Formula	Space group	Method	Absorption of a small sphere in water (400 to 700 nm) [μm²/μm³]	Absorption of a small sphere in water (700 to 1350 nm) [μm²/μm³]
Nb6RuIr5	C2/m	r²SCAN	7.8	6.5